Calculated properties

According to r²SCAN+rVV10, TlTcHBr6 [P1, #1] has an energy above the convex hull of 52 meV/atom, a crystal binding energy relative to isolated atoms of 2.82 eV/atom, a theoretical density of 4.87 g/cm³ and a DFT+SOC formation energy of -0.549 eV/atom.